| crystal | symmetry | method | remark | result |
|---|---|---|---|---|
| Zr<sub>3</sub>Mn<sub>3</sub>Ge<sub>2</sub>Si | P-62m | r2SCAN | - | hull distance 0.0 meV atom⁻¹; atomization energy per atom 5.09 eV atom⁻¹; N(E<sub>F</sub>) 0.40 per eV per atom; unenhanced Sommerfeld coefficient γ 8.55 mJ/(mol K²); mass density 6.73 g/cm^3 |
| Ba3SrPt2 | C2/m | r2SCAN+rVV10 | - | hull distance 14 meV atom⁻¹; atomization energy per atom 4.13 eV atom⁻¹; N(E<sub>F</sub>) 0.42 per eV per atom; unenhanced Sommerfeld coefficient γ 5.88 mJ/(mol K²); mass density 5.76 g/cm^3; DFT+SOC formation energy -0.605 eV atom⁻¹ |
| Ag<sub>4</sub>Zn<sub>5</sub>Ga<sub>2</sub> | P2/m | r2SCAN | - | hull distance 63 meV atom⁻¹; atomization energy per atom 2.21 eV atom⁻¹; N(E<sub>F</sub>) 0.22 per eV per atom; unenhanced Sommerfeld coefficient γ 5.7 mJ/(mol K²); mass density 8.56 g/cm^3 |
| Zr6In5Sn | Immm | r2SCAN | - | hull distance 32 meV atom⁻¹; atomization energy per atom 4.56 eV atom⁻¹; N(E<sub>F</sub>) 0.50 per eV per atom; unenhanced Sommerfeld coefficient γ 14.3 mJ/(mol K²); mass density 7.80 g/cm^3; DFT+SOC formation energy -0.447 eV atom⁻¹ |
| SrAg<sub>6</sub>Al<sub>4</sub> | P-6m2 | r2SCAN | - | hull distance 60 meV atom⁻¹; atomization energy per atom 3.17 eV atom⁻¹; N(E<sub>F</sub>) 0.37 per eV per atom; unenhanced Sommerfeld coefficient γ 9.6 mJ/(mol K²); mass density 6.68 g/cm^3 |
| Ba3Sr2Pd3 | Cm | r2SCAN | - | hull distance 91 meV atom⁻¹; atomization energy per atom 3.16 eV atom⁻¹; N(E<sub>F</sub>) 0.61 per eV per atom; unenhanced Sommerfeld coefficient γ 11.60 mJ/(mol K²); mass density 4.45 g/cm^3 |
| HoOsB<sub>2</sub> | Pnma | r2SCAN | 4f levels left out | hull distance 0.0 meV atom⁻¹; N(E<sub>F</sub>) 0.36 per eV per atom; unenhanced Sommerfeld coefficient γ 3.36 mJ/(mol K²); mass density 12.75 g/cm^3; DFT+SOC formation energy -0.668 eV atom⁻¹ |
| BaMgZnBi<sub>2</sub> | P3m1 | r2SCAN+rVV10 | - | hull distance 51 meV atom⁻¹; atomization energy per atom 2.77 eV atom⁻¹; N(E<sub>F</sub>) 0.005 per eV per atom; unenhanced Sommerfeld coefficient γ 0.060 mJ/(mol K²); mass density 6.68 g/cm^3; DFT+SOC formation energy -0.593 eV atom⁻¹ |
| Mn<sub>3</sub>Pt | I4/mmm | r2SCAN | - | hull distance 0.0 meV atom⁻¹; atomization energy per atom 4.32 eV atom⁻¹; N(E<sub>F</sub>) 0.39 per eV per atom; unenhanced Sommerfeld coefficient γ 3.64 mJ/(mol K²); mass density 10.23 g/cm^3; DFT+SOC formation energy -0.473 eV atom⁻¹ |
| Rb<sub>4</sub>Ce<sub>3</sub>InS<sub>8</sub> | R-3m | r2SCAN+rVV10 | - | hull distance 50 meV atom⁻¹; atomization energy per atom 4.57 eV atom⁻¹; N(E<sub>F</sub>) 0.31 per eV per atom; unenhanced Sommerfeld coefficient γ 11.7 mJ/(mol K²); mass density 4.12 g/cm^3 |
| VCr3Pt12 | P4/mmm | r2SCAN | - | hull distance 0.0 meV atom⁻¹; atomization energy per atom 5.60 eV atom⁻¹; N(E<sub>F</sub>) 1.18 per eV per atom; unenhanced Sommerfeld coefficient γ 44.6 mJ/(mol K²); mass density 17.89 g/cm^3; DFT+SOC formation energy -0.376 eV atom⁻¹ |
| Ni5CuIn2 | Pbam | r2SCAN | - | hull distance 72 meV atom⁻¹; atomization energy per atom 4.03 eV atom⁻¹; N(E<sub>F</sub>) 0.63 per eV per atom; unenhanced Sommerfeld coefficient γ 11.84 mJ/(mol K²); mass density 9.54 g/cm^3 |
| CrRh4AgGa2 | P4/mmm | r2SCAN | - | hull distance 73 meV atom⁻¹; atomization energy per atom 4.60 eV atom⁻¹; N(E<sub>F</sub>) 0.33 per eV per atom; unenhanced Sommerfeld coefficient γ 6.24 mJ/(mol K²); mass density 10.52 g/cm^3 |
| BaPt<sub>6</sub>Sb<sub>4</sub> | I-42m | r2SCAN | - | hull distance 106 meV atom⁻¹; atomization energy per atom 4.71 eV atom⁻¹; N(E<sub>F</sub>) 0.41 per eV per atom; unenhanced Sommerfeld coefficient γ 10.6 mJ/(mol K²); mass density 12.34 g/cm^3; DFT+SOC formation energy -0.456 eV atom⁻¹ |
| SrLaAu<sub>2</sub> | Amm2 | r2SCAN | - | hull distance 23 meV atom⁻¹; atomization energy per atom 3.98 eV atom⁻¹; N(E<sub>F</sub>) 0.66 per eV per atom; unenhanced Sommerfeld coefficient γ 6.24 mJ/(mol K²); mass density 9.09 g/cm^3; DFT+SOC formation energy -0.854 eV atom⁻¹ |
| Er<sub>2</sub>YbSe<sub>4</sub> | Pnma | r2SCAN+rVV10 | 4f levels left out | hull distance 0.0 meV atom⁻¹; N(E<sub>F</sub>) 0.36 per eV per atom; unenhanced Sommerfeld coefficient γ 5.88 mJ/(mol K²); mass density 7.69 g/cm^3; DFT+SOC formation energy -2.208 eV atom⁻¹ |